Compound & Symmetry & System & Theory & Change of net moment [μB] \\
\hline
tetragonal V₄SrO₉ & P4/n & neutral missing strontium atom (Va_Sr), Sr-rich & r2SCAN+U & 2 \\
orthorhombic Ca₂Fe₂O₅ (dicalcium ferrite) & Pnma & neutral missing iron atom (VFe), site 4a at 0 0 0, Fe-rich & r2SCAN+U & 2 \\